DFT results

## cubic Li2AuSn (F-43m, no. 216)
r2SCAN results
imaginary dielectric function ε2 (interband only) at 0.5 eV: 19
imaginary dielectric function ε2 (interband only) at 0.75 eV: 20
imaginary dielectric function ε2 (interband only) at 1 eV: 8.8
imaginary dielectric function ε2 (interband only) at 1.25 eV: 4.0
imaginary dielectric function ε2 (interband only) at 1.5 eV: 2.4
imaginary dielectric function ε2 (interband only) at 2 eV: 1.2

## orthorhombic RhPtGa (Pnma, no. 62)
r2SCAN results
Rh 4d orbital occupancy per atom: 8.3
occupied Rh 4d band centre relative to EF: -2.38 eV
Pt 5d orbital occupancy per atom: 8.9
occupied Pt 5d band centre relative to EF: -3.63 eV
Ga 4s orbital occupancy per atom: 1.1
occupied Ga 4s band centre relative to EF: -7.57 eV

## tetragonal WCu4 (I4/m, no. 87)
PBEsol results
density of states within about 0.2 eV of the Fermi energy: 0.719 states/eV per atom
G_Hill: 38.29 GPa
Young's modulus (Voigt–Reuss–Hill average): 108.0 GPa
C11: 263.0 GPa
C12: 170.4 GPa
C13: 167.3 GPa

## rhombohedral Sc2VMoO6 (R3, no. 146)
r2SCAN+U results
antiferromagnetic transition temperature: 95 K
magnetic transition temperature from mean-field theory (MFT): 133 K
paramagnetic Curie temperature θp: -42 K
bandwidth of the spin-wave dispersion: 43 meV
highest magnon speed: 8.6 km s⁻¹
spin-wave velocity along the slowest direction: 6.9 km s⁻¹

## orthorhombic Zr3Rh4P4 (Immm, no. 71)
r2SCAN results
reflectance at a wavelength of 450 nm: 50 %
reflectance at a wavelength of 550 nm: 50 %
reflectance at a wavelength of 633 nm: 50 %
reflectance at a wavelength of 650 nm: 49 %

## orthorhombic CaMnTa2N4 (Cmcm, no. 63)
r2SCAN results
N(EF) including spin-orbit coupling: 0.05 per eV per atom
binding energy per atom relative to free atoms (SOC included): 6.07 eV atom⁻¹

## trigonal Ba5Ta4O15(0001)/cubic Cu2O(111) junction
r2SCAN+rVV10 with HSE06 band edges results
valence band discontinuity ΔEv (positive if higher in the film): -2.70 eV
conduction band discontinuity ΔEc (positive if higher in the film): -0.304 eV

## Pd2AgGe4 (R-3m)
r2SCAN results
Pd 4d PDOS at EF (states/eV/Pd atom): 0.22
Ag 4d PDOS at EF (states/eV/Ag atom): 0.11
Ge 4s PDOS at EF (states/eV/Ge atom): 0.080
Ge 4p PDOS at EF (states/eV/Ge atom): 0.42

## Zr2TiGa2 (Immm)
r2SCAN results
bare plasma frequency ωpl: 2.14 eV
square root of the mean-square Fermi velocity: 2.33 ×10⁵ m/s
ρ0 × λ: 29.1 ×10⁻¹⁶ Ω m²
minimum plasma energy ħω_p: 1.33 eV
largest principal value of ωp: 2.63 eV
product of resistivity and electron mean free path along the most favourable axis: 21.0 ×10⁻¹⁶ Ω m²

## tetragonal Cs2CdZrO4 (I-4, no. 82)
optB86b-vdW results
remark: doubtful: it includes the strain energy of another functional's geometry
ΔHf: -2.24 eV atom⁻¹

## orthorhombic Pd(IO3)2 (Pbca, no. 61), F_{O}, Wyck. 8c, x/a = 0.24, y/b = 0.72, z/c = 0.29
HSE06 results
charge-state transition level (0/+) referenced to the VBM: 1.34 eV
charge-state transition level (0/+) under the CBM: 1.51 eV
charge-state transition level (-/0) referenced to the VBM: 1.56 eV
charge-state transition level (-/0) under the CBM: 1.29 eV

## monoclinic BaAsS3 (P21/c, no. 14), absolute temperature 600 K
r2SCAN+rVV10 results
median free path of the heat carriers: 18 nm
thermal-conductivity-weighted median phonon group velocity: 1.9 km s⁻¹
median relaxation time of heat-carrying phonons: 8.3 ps

## amorphous SnO2-Al2O3-In2O3-Ga2O3 (23.9 mol% Al2O3, 14.9 mol% In2O3 and 10.4 mol% Ga2O3, balance SnO2)
r2SCAN+rVV10 results
remark: a learned potential made the glass
minimum thermal conductivity κ_min at 300 K from the Cahill model: 1.1 W/m·K
high-temperature limit of the Cahill-Pohl minimum thermal conductivity: 1.2 W/m·K
longitudinal sound velocity vl: 5.74 km s⁻¹
shear sound velocity: 3.00 km s⁻¹

## trigonal VMo3Ga2C2 (P3m1, no. 156), (11-20) slab, 6.0-Å-thick slab
LDA results
remark: doubtful: the average over energy may be far from the value at the Fermi level itself, and can even change the other way
density of states within about 0.2 eV of the Fermi energy: 0.916 states/eV per atom

## rhombohedral RbBe2(BO3)F2 (R-3c, no. 167)
r2SCAN results
total (electronic + ionic) dielectric constant: 4.8

## rhombohedral Y2O3 (R-3c, no. 167)
r2SCAN results
one-dimensional r.m.s. amplitude of vibration of yttrium atoms at 298 K: 0.066 Å
one-dimensional r.m.s. amplitude of vibration of oxygen atoms at 298 K: 0.079 Å